Crystal & Space group & Method & C_P (r²SCAN, T = 300 K) [J/(mol K)] \\
\hline
MgZn4Te5 & I-4 & r²SCAN, quasi-harmonic to first order, at constant pressure, with the electrons' part, if any & 241 \\